First-principles data

## Ga₄SbAs₃ (P-43m, No. 215), substitutional O impurity at the Sb site
r²SCAN+rVV10 with HSE06 band edges results
zero-phonon energy for hole capture at a centre of charge -1: 0.46 eV
lattice relaxation energy for hole capture by the -1 charge state: 0.59 eV
avg. phonon energy (h⁺ capture at q = -1): 16 meV
lower bound on the Huang–Rhys factor S for hole capture in charge state -1: 37.6
crossing-point barrier for nonradiative multiphonon hole capture by the center in charge state -1: 0.01 eV

## Y3ONS2 (C2/m), N vacancy
r²SCAN with HSE06 band edges results
remark: further charges may be stable
zero-phonon energy for hole capture at a centre of charge +1: 2.02 eV
lattice relaxation energy for hole capture by the +1 charge state: 0.44 eV
avg. phonon energy (h⁺ capture at q = +1): 37 meV
lower bound on the Huang–Rhys factor S for hole capture in charge state +1: 11.8
crossing-point barrier for nonradiative multiphonon hole capture by the center in charge state +1: 1.41 eV
emission peak energy for radiative hole capture in charge state +1: 1.58 eV

## 2H ε-GaSe, Se vacancy defect, Wyckoff site 2g, x = 0, y = 0, z = 0.35
r²SCAN+rVV10 with HSE06 band edges results
zero-phonon energy for hole capture at a centre of charge -1: 1.06 eV
lattice relaxation energy for hole capture by the -1 charge state: 0.33 eV
avg. phonon energy (h⁺ capture at q = -1): 18 meV
lower bound on the Huang–Rhys factor S for hole capture in charge state -1: 18.5
crossing-point barrier for nonradiative multiphonon hole capture by the center in charge state -1: 0.40 eV
emission peak energy for radiative hole capture in charge state -1: 0.73 eV

## La₅O₂NS₄ (C2/m, No. 12), substitutional Pm impurity at the La site, 4i position, fractional coordinates 0.08, 0, 0.59
r²SCAN with HSE06 band edges results
0–0 transition energy for electron capture starting from charge state +1: 2.08 eV
d_FC (electron capture, initial charge state +1): 0.56 eV
mean phonon energy ħω for electron capture at q = +1: 38 meV
lower bound on the Huang–Rhys factor S for electron capture in charge state +1: 14.7
classical nonradiative multiphonon (NMP) barrier for electron capture in charge state +1: 1.03 eV
emission peak energy for radiative electron capture in charge state +1: 1.52 eV

## Li₄WO₅ (P-1, No. 2), W vacancy defect
r²SCAN with HSE06 band edges results
0–0 transition energy for electron capture starting from charge state 0: 2.78 eV
classical nonradiative multiphonon (NMP) barrier for electron capture in charge state 0: 0.00 eV

## WMoSe₄ (P-6m2, No. 187), Mo vacancy defect
r²SCAN+rVV10 with HSE06 band edges results
zero-phonon energy for hole capture at a centre of charge -2: 1.00 eV
lattice relaxation energy for hole capture by the -2 charge state: 0.07 eV
emission peak energy for radiative hole capture in charge state -2: 0.93 eV
emission linewidth at room temperature for hole capture by the -2 charge state: 0.14 eV

## YSc3O6 (Ia-3), interstitial Sc
HSE06 results
zero-phonon energy for hole capture at a centre of charge +2: 4.26 eV
lattice relaxation energy for hole capture by the +2 charge state: 0.69 eV
avg. phonon energy (h⁺ capture at q = +2): 71 meV
lower bound on the Huang–Rhys factor S for hole capture in charge state +2: 9.8
crossing-point barrier for nonradiative multiphonon hole capture by the center in charge state +2: 4.58 eV
emission peak energy for radiative hole capture in charge state +2: 3.57 eV

## Na₂Ba₂UO₂S₄ (P-1, No. 2), substitutional N impurity at the S site, 2i position, fractional coordinates 0.1, 0.2, 0.62
r²SCAN with HSE06 band edges results
0–0 transition energy for electron capture starting from charge state 0: 1.70 eV
d_FC (electron capture, initial charge state 0): 0.59 eV
mean phonon energy ħω for electron capture at q = 0: 41 meV
emission peak energy for radiative electron capture in charge state 0: 1.11 eV